Calculated properties

When alpha-V₃S is calculated with r2SCAN (remark: metallic, and in good metals electrons carry most of the heat), the electronic thermal conductivity from the Wiedemann–Franz law at 300 K is 3.9 W m-1 K-1, the bulk/shear modulus ratio is 2.06, the longitudinal speed of sound is 7.55 km s⁻¹, the transverse elastic wave velocity vt is 4.10 km s⁻¹, the Debye-averaged speed of sound is 4.58 km s⁻¹, the Debye temperature is 587 K and the minimum phonon thermal conductivity is 1.6 W m-1 K-1.
We ran r2SCAN on Ti₂S (Pnnm) (evaluated at temperature T = 300 K) (remark: metallic, and in good metals electrons carry most of the heat; the lattice part leaves out scattering by electrons, so may be too high) and found that its κe at 300 K (Wiedemann–Franz, PBEsol) is 8.7 W m-1 K-1, its κ_lat is 11 W m-1 K-1, its lattice thermal conductivity without isotope scattering is 12 W m-1 K-1, its lattice thermal conductivity at a grain size of 100 nm is 7.5 W m-1 K-1, its phonon thermal diffusivity Dph is 4.5 mm²/s, its CV/V is 2.47 MJ/(m³ K) and its mode-heat-capacity-weighted average anharmonic linewidth as a percentage of frequency is 0.41.